Computed values

- Sc5P4O [I4], vanadium atom occupying a Sc lattice site (13-fold site), sublattice concentration 1/15: PBEsol substitutional energy 2.45 eV
- Ba2Cu2O5 [Pna21]: r²SCAN (remark: signs depend on the cell's orientation) ionic contribution to the Pockels coefficient r33 0.82 pm/V, ionic contribution to the Pockels coefficient r23 0.22 pm/V, ionic contribution to the Pockels coefficient r42 0.15 pm/V, ionic contribution to the Pockels coefficient r51 -0.21 pm/V, ionic contribution to the Pockels coefficient r13 0.14 pm/V
- Ba4Pd [I4/mmm]: r²SCAN+rVV10 ε_2^inter(3 eV) 4.5, ε_2^inter(5 eV) 2.0
- MnRh4Zn5 [C2/m]: r²SCAN cell volume per atom 13.5 Å³ per atom
- CaRhAuGa2 [P4/nmm]: r²SCAN reflectivity at 450 nm 60 %, reflectivity at 550 nm 62 %, reflectivity at 633 nm 65 %, reflectivity at 650 nm 65 %
- Zn3TeSe2 [Cc], hole carriers: HSE06 + SOC S (600 K, doping 1e+18 cm⁻³) 576 uV/K, S (600 K, doping 1e+19 cm⁻³) 381 uV/K, S (600 K, doping 1e+20 cm⁻³) 201 uV/K, S (600 K, doping 1e+21 cm⁻³) 75 uV/K
- V3Rh4Pd [Pmma]: r²SCAN enthalpy of formation -0.35 eV/atom
- MnGa2Cl4 [Pbam]: r²SCAN+U+rVV10 shortest Mn–Cl bond length 2.50 Å, shortest Ga–Cl bond length 2.76 Å